compound  space group  theory  energy above the hull (EAH) [meV atom⁻¹]  atomisation energy per atom [eV/atom]  N(EF) [per eV per atom]  band-structure Sommerfeld coefficient γ_band [mJ/(mol K²)]  theoretical density [g/cm³]
Ba7P3N  Cmcm  r2SCAN+rVV10  40  3.82  0.27  7.0  4.68